Simulation summary

## Ta3SnSe6 (P63/mcm)
r²SCAN results
convex hull distance ΔE_hull: 7 meV/atom
cohesive energy of the solid: 5.08 eV atom⁻¹
N(E_F): 0.30 per eV per atom
unenhanced Sommerfeld coefficient γ: 7.1 mJ/(mol K²)
ρ_calc: 7.88 g/cm3
formation energy E_f calculated with spin–orbit coupling (SOC): -0.840 eV atom⁻¹

## Ag2Ba (P6/mmm)
r²SCAN results
convex hull distance ΔE_hull: 0.0 meV/atom
cohesive energy of the solid: 2.88 eV atom⁻¹
N(E_F): 0.34 per eV per atom
unenhanced Sommerfeld coefficient γ: 2.37 mJ/(mol K²)
ρ_calc: 6.57 g/cm3

## Ca3SbO6 (R-3)
r²SCAN results
convex hull distance ΔE_hull: 56 meV/atom
cohesive energy of the solid: 5.12 eV atom⁻¹
N(E_F): 0.69 per eV per atom
unenhanced Sommerfeld coefficient γ: 16.2 mJ/(mol K²)
ρ_calc: 3.90 g/cm3
formation energy E_f calculated with spin–orbit coupling (SOC): -2.528 eV atom⁻¹

## Al3Ag2NiZr2Hf (Amm2)
r²SCAN results
convex hull distance ΔE_hull: 70 meV/atom
cohesive energy of the solid: 4.72 eV atom⁻¹
N(E_F): 0.42 per eV per atom
unenhanced Sommerfeld coefficient γ: 8.82 mJ/(mol K²)
ρ_calc: 7.51 g/cm3
formation energy E_f calculated with spin–orbit coupling (SOC): -0.403 eV atom⁻¹

## Mg4Y5La (P4/mmm)
r²SCAN results
convex hull distance ΔE_hull: 18 meV/atom
cohesive energy of the solid: 3.21 eV atom⁻¹
N(E_F): 1.13 per eV per atom
unenhanced Sommerfeld coefficient γ: 26.6 mJ/(mol K²)
ρ_calc: 3.85 g/cm3

## Zr4MgSc (P21/m)
r²SCAN results
convex hull distance ΔE_hull: 108 meV/atom
cohesive energy of the solid: 4.67 eV atom⁻¹
N(E_F): 1.33 per eV per atom
unenhanced Sommerfeld coefficient γ: 18.78 mJ/(mol K²)
ρ_calc: 5.15 g/cm3

## AlPt4Zr2Si3 (P-4m2)
r²SCAN results
convex hull distance ΔE_hull: 76 meV/atom
cohesive energy of the solid: 6.20 eV atom⁻¹
N(E_F): 0.26 per eV per atom
unenhanced Sommerfeld coefficient γ: 6.2 mJ/(mol K²)
ρ_calc: 10.93 g/cm3
formation energy E_f calculated with spin–orbit coupling (SOC): -1.022 eV atom⁻¹

## BiInAg4 (F-43m)
r²SCAN results
convex hull distance ΔE_hull: 95 meV/atom
cohesive energy of the solid: 2.64 eV atom⁻¹
N(E_F): 0.29 per eV per atom
unenhanced Sommerfeld coefficient γ: 4.14 mJ/(mol K²)
ρ_calc: 10.02 g/cm3

## LaMgPt2Ge2 (P-3m1)
r²SCAN results
convex hull distance ΔE_hull: 26 meV/atom
cohesive energy of the solid: 5.08 eV atom⁻¹
N(E_F): 0.45 per eV per atom
unenhanced Sommerfeld coefficient γ: 6.36 mJ/(mol K²)
ρ_calc: 9.91 g/cm3
formation energy E_f calculated with spin–orbit coupling (SOC): -0.936 eV atom⁻¹

## Au2Ag6Pd3 (P-1)
r²SCAN results
convex hull distance ΔE_hull: 11 meV/atom
cohesive energy of the solid: 3.40 eV atom⁻¹
N(E_F): 0.26 per eV per atom
unenhanced Sommerfeld coefficient γ: 6.6 mJ/(mol K²)
ρ_calc: 12.38 g/cm3
formation energy E_f calculated with spin–orbit coupling (SOC): -0.094 eV atom⁻¹

## AcCu3Tl2F12 (R-3m)
r²SCAN results
convex hull distance ΔE_hull: 32 meV/atom
cohesive energy of the solid: 4.13 eV atom⁻¹
N(E_F): 0.04 per eV per atom
unenhanced Sommerfeld coefficient γ: 1.8 mJ/(mol K²)
ρ_calc: 6.52 g/cm3
formation energy E_f calculated with spin–orbit coupling (SOC): -2.441 eV atom⁻¹

## Cr8Nb3Si8 (Pnma)
r²SCAN results
convex hull distance ΔE_hull: 0.0 meV/atom
cohesive energy of the solid: 4.83 eV atom⁻¹
N(E_F): 0.57 per eV per atom
unenhanced Sommerfeld coefficient γ: 25.7 mJ/(mol K²)
ρ_calc: 6.03 g/cm3